Calculated properties

According to r2SCAN+rVV10, iridium(110) (Fm-3m) grown on tin dioxide (100) (P4_2/mnm) has a closest atomic contact across the interface of 1.95 Å and a potential step due to the interface dipole of -1.66 eV.

According to r²SCAN, the (112) surface of Rb2Co3S4 (space group Ibam) (ending in half a plane of Co over RbS, from the bulk band edges) has a CBM depth below vacuum of 3.2 eV.

According to HSE06, AgCuSe6 (space group C2/m, #12) has a calculated energy gap of 0.0 eV.

According to r2SCAN with HSE06 band edges, a vacant N site in orthorhombic magnesium germanium nitride (space group Pna2_1, #33) (under growth conditions most conducive to the defect, on the 4a site at (0.1, 0.14, 0.41)) has an energy of formation for net charge +3 with the electron chemical potential at the VBM of -1.30 eV, an energy of formation for net charge +2 with the electron chemical potential at the VBM of -0.89 eV, an energy of formation for net charge +1 with the electron chemical potential at the VBM of -0.36 eV, an energy of formation for net charge 0 with the electron chemical potential at the VBM of 2.40 eV and an energy of formation for net charge -1 with the electron chemical potential at the VBM of 5.74 eV.

In the lab, NiO (Fm-3m) shows a band gap of 4.0 eV (NaCl type). According to G0W0 from r2SCAN, bunsenite (nickel monoxide) (start: r²SCAN) has a fundamental gap from single-shot GW on top of r²SCAN of 3.66 eV, a smallest direct QP gap between same-spin bands from single-shot GW on r2SCAN of 4.00 eV, a splitting between majority- and minority-spin conduction band minima in r²SCAN-based G0W0 of 0.00 eV and an energy separation between the spin-up and spin-down valence band maxima in single-shot GW starting from r2SCAN of 0.00 eV.

According to r2SCAN+U, Fe7O4(PO4)4 (space group P-1, #2) has a hole effective mass at 4° from [11−1] of 3.5 m_0 and a hole effective mass at 3° from [111] of 26 m_0.

According to r2SCAN+U, Na5U2Cl12 (space group P-1) has a Drude plasma energy ħΩ_p of 0.19 eV, a root-mean-square Fermi velocity of 0.19 ×10⁵ m/s, a λ × ρ0 of 301 ×10⁻¹⁶ Ω m², a smallest intraband plasma frequency of 0.10 eV, a plasma frequency along the direction where it is highest of 0.29 eV and a ρλ along the most favorable axis of 140 ×10⁻¹⁶ Ω m².

According to r²SCAN, Ti2GaSi3 (space group Amm2, #38) has a volume of 15 Å³ per atom.

According to GGA-PBEsol, Pd3Cu2 (space group P4/mmm) (remark: without LO-TO splitting) has a maximum zone-center phonon frequency (no LO-TO splitting) of 244 cm-1.

At the r²SCAN level, Ta3Sn2PbSe6 (space group P-62m, #189) shows a ρ_calc of 8.413 g/cm³, an avg. NN distance rNN of 2.694 Å, an a-axis length of 5.976 Å, a length of lattice vector c of 9.326 Å, a mean bond length at the Sn site for 2-fold coordination of 2.999 Å and a mean bond length at the Pb site for 2-fold coordination of 3.020 Å.

According to r²SCAN, NaLi2HfF8 (space group I-4, #82) has a total DOS at the Fermi energy calculated with SOC of 0.64 per eV per atom and a SOC-corrected cohesive energy of 4.68 eV per atom.

According to HSE06, the La3SbO7(001) surface (space group Cmcm, #63) (2 O termination above LaSb, from the bulk band edges) has a surface IP of 6.7 eV.

At the MS-B86bl level, VRu3 (space group Pm-3m, #221) shows a volume of 13 Å³ per atom.

According to r2SCAN+rVV10, C15H11BrF3NO2S (space group P2_1, #4) has a b-axis hole effective mass of 49 m_0.

According to GGA-PBEsol, YMn2Ga2 (space group P4/nmm, #129) has a spin polarisation of the electronic states near the Fermi level of -26.39 % and a largest local magnetic moment (spin contribution) of 3.052 μB.

According to r²SCAN, SrAgSi (space group P6_3/mmc, #194) has a product of resistivity and electron mean free path along the c direction of 76.20 10⁻¹⁶ Ω m².

According to r²SCAN, NiCoAl2 (space group P4/mmm) has a calculated energy gap of 0.0 eV.

At the r²SCAN level, MnGa2TeS3 (space group P1) shows an electron effective mass of 1.90 m_0.

At the r2SCAN+rVV10 level, calcium fluoride (111) (Fm-3m) grown on CaZn2P2(0001) (P-3m1) shows a work of separation per unit area of 0.974 J/m², a closest atomic contact across the interface of 2.11 Å and a potential step due to the interface dipole of -1.11 eV.

At the r2SCAN+rVV10 level, sodium(100) (Im-3m) grown on BaNb7O9(001) (P4/mmm) shows a work of separation per unit area of 1.29 J/m², a closest atomic contact across the interface of 2.45 Å and a contact potential difference Φ(Na) − Φ(BaNb7O9) of -0.352 eV.

According to r2SCAN with HSE06 band edges, Cr on Zn's site in Zn3Mo2O9 (space group P21/m) (site 2a at 0 0 0) (remark: further charges may be stable) has an E_ZPL (hole capture, initial charge 0) of 3.44 eV, a relaxation energy E_rel (hole capture, initial charge 0) of 0.58 eV, an avg. phonon energy (h⁺ capture at q = 0) of 71 meV, a Huang–Rhys factor (lower bound) for hole capture in the 0 charge state of 8.2, a classical barrier height Eb for nonradiative h⁺ capture at q = 0 of 3.50 eV and a luminescence band maximum for radiative capture of a hole by the defect with charge 0 of 2.86 eV.

At the r²SCAN level, B1 magnesium monosulfide (temperature: 300 K) shows a lattice thermal conductivity κL of 17 W/(m K), an isotopically pure lattice thermal conductivity of 18 W/(m K), a κL at 100 nm grain size of 11 W/(m K), a lattice thermal diffusivity (D_lat) of 8.0 mm²/s, a volumetric heat capacity at constant volume of 2.12 MJ/(m³ K) and a heat-capacity-weighted anharmonic linewidth-to-frequency ratio in percent of 1.3.

At the r²SCAN level, IrCu3 (space group P4/nmm, #129) shows a calculated fundamental gap including spin–orbit effects of 0.00 eV.

At the r²SCAN level, Fe4Pd5Pt4 (space group I4/m, #87) (remark: metallic, and in good metals electrons carry most of the heat) shows a B/G ratio of 2.81, a vl of 4.70 km s⁻¹, a sound velocity vT (shear mode) of 2.31 km s⁻¹, a mean sound speed of 2.59 km s⁻¹, a Debye temp. of 317 K and a theoretical minimum κL of 0.88 W/(m K).